{"formula": "TiGeTe", "sg": "P4/nmm", "xc": "r²SCAN+rVV10", "layer strain when freed [%]": -0.5, "layer spacing in the crystal [Å]": 9.43, "shortest contact between layers [Å]": 3.88}